First-principles data

As2O5 in #92 by r2SCAN+rVV10 -> unit cell volume 339.9 Å³, number of formula units Z 4, volume per atom 12.14 Å³
C15 TaV2 in Fd-3m by PBEsol, at 300 K with vibrations, on the crystal relaxed again in that -> unit cell volume 353.0 Å³, number of formula units Z 8
TcMnOs6 in #187 by r²SCAN -> unit cell volume 110.4 Å³, number of formula units Z 1
Nb in Im-3m by PBE+SOC -> unit cell volume 36.63 Å³, number of atoms in the cell 2
Sn3Ge3Pb2 in #160 by GGA-PBEsol -> unit cell volume (hexagonal axes) 761.2 Å³, number of formula units Z 3
Ca8P2SbAsI4 in #2 by PBE+D3(BJ) -> unit cell volume (16 atoms) 483.8 Å³
BaIn2P2 in #12 by PET-MAD-S 1.6 (machine-learned potential) -> unit cell volume 280.9 Å³, number of atoms in the cell 10, volume per atom 28.09 Å³
Hf2Pt3Ni3 in Pmmm by MACE-MPA-0 (machine-learned potential) -> unit cell volume 117.7 Å³, number of formula units Z 1
Pb8Te7Se in #42 by r²SCAN -> unit cell volume (64 atoms) 2207 Å³
TaVIr2 in I4/mmm by GGA-PBEsol -> unit cell volume (8 atoms) 116.8 Å³
Li5AgSb2O8 in #81 by MACE-MPA-0 (machine-learned potential) -> unit cell volume 199.2 Å³, number of formula units Z 1
CoPdPbBi in Amm2 by GGA-PBE -> unit cell volume (Z = 2) 164.4 Å³
GaN in R3m by CAM-B3LYP -> unit cell volume (hexagonal axes, 30 atoms) 340.2 Å³, volume per atom 11.34 Å³
Sc2InGaO6 in #187 by GGA-PBEsol -> unit cell volume 118.9 Å³, number of atoms in the cell 10
half-Heusler LiMgP in #216 by GGA-PBEsol -> unit cell volume (12 atoms) 213.9 Å³
AuInSb in #107 by r2SCAN+SOC -> unit cell volume 139.4 Å³, number of atoms in the cell 6
LiScAlBiO6 in #146 by r²SCAN -> unit cell volume (hexagonal axes) 328.8 Å³, number of formula units Z 3
Li2MgI4 in I-42m by r2SCAN+rVV10 -> unit cell volume (Z = 2) 497.1 Å³
MoVC in P21/m by GGA-PBEsol -> unit cell volume (Z = 2) 68.75 Å³
cubic BSb by GGA-PBE -> unit cell volume 147.2 Å³, number of atoms in the cell 8, volume per atom 18.40 Å³
CsHgBr3 in #221 by r²SCAN -> unit cell volume 176.5 Å³, number of atoms in the cell 5, volume per atom 35.30 Å³
Co2Cu3Au3 in #10 by GGA-PBEsol -> unit cell volume 108.2 Å³, number of atoms in the cell 8
Al3B2N4Sb in #160 by GGA-PBEsol -> unit cell volume (hexagonal axes) 329.9 Å³, number of atoms in the cell 30
TlCuF3 in I4/mcm by r²SCAN -> unit cell volume (Z = 4) 284.5 Å³, volume per atom 14.23 Å³
Ba4SnPbO8 in #65 by LDA -> unit cell volume 466.0 Å³, number of formula units Z 2, volume per atom 16.64 Å³
Ga4Se3S in #156 by r2SCAN+D3(BJ) -> unit cell volume 189.9 Å³, number of formula units Z 1
tetragonal ZnF2 by GGA-PBE (remark: doubtful) -> unit cell volume 73.06 Å³, number of formula units Z 2
La3AlTe6 in #36 by r²SCAN -> unit cell volume 1461 Å³, number of atoms in the cell 40, volume per atom 36.53 Å³
C15 CaAl2 in Fd-3m by revTPSS -> unit cell volume 507.0 Å³, number of formula units Z 8
w-BN by GGA-PBEsol -> unit cell volume 23.54 Å³, number of formula units Z 2
Li2SrGe2 in #139 by GGA-PBEsol -> unit cell volume 211.2 Å³, number of formula units Z 2
Ag3MnO4 in P-43n by GGA-PBE -> unit cell volume (16 atoms) 232.5 Å³